{"compound": "tetragonal Zn₇CuSr₂", "space_group": "P4̄m2", "method": "r2SCAN", "formation energy from the elements [eV atom⁻¹]": -0.2}
{"compound": "rhombohedral Zr₂MgYSrN₅", "space_group": "R3m", "method": "r2SCAN", "formation energy from the elements [eV atom⁻¹]": -1.6}
{"compound": "SrCdAgSn2", "space_group": "I-4m2", "method": "PBEsol+D3(BJ)", "formation energy from the elements [eV atom⁻¹]": -0.4}
{"compound": "monoclinic KRbGe₂H₆", "space_group": "Pm", "method": "PBEsol", "formation energy from the elements [eV atom⁻¹]": -0.2}
{"compound": "cubic In₅SrO₈", "space_group": "F4̄3m", "method": "N12", "formation energy from the elements [eV atom⁻¹]": -1.7}
{"compound": "tetragonal In₂Ru₂LaC", "space_group": "P4/mmm", "method": "LDA", "remark": "doubtful: it includes the strain energy of another functional's geometry", "formation energy from the elements [eV atom⁻¹]": -0.2}
{"compound": "monoclinic ScBiSr₂O₆", "space_group": "P2₁/c", "method": "r2SCAN", "formation energy from the elements [eV atom⁻¹]": -2.7}
{"compound": "monoclinic ordered Hf₀.₅Ti₀.₅Se₂", "space_group": "C2/c", "method": "HSE06", "remark": "doubtful: it includes the strain energy of another functional's geometry", "formation energy from the elements [eV atom⁻¹]": -1.4}
{"compound": "rhombohedral ordered Cs₀.₆₂₅Rb₀.₃₇₅F", "space_group": "R3̄m", "method": "r2SCAN", "formation energy from the elements [eV atom⁻¹]": -2.9}
{"compound": "monoclinic GaIn₅P₂Sb₄", "space_group": "Cm", "method": "AM05", "remark": "doubtful: it includes the strain energy of another functional's geometry", "formation energy from the elements [eV atom⁻¹]": -0.1}
{"compound": "Mo3Ru2Ir2Zn3", "space_group": "C2/m", "method": "r2SCAN", "formation energy from the elements [eV atom⁻¹]": -0.2}
{"compound": "hexagonal Zn₂Ag₃Ca", "space_group": "P6/mmm", "method": "PET-OMat-S (machine-learned potential)", "formation energy from the elements [eV atom⁻¹]": -0.2}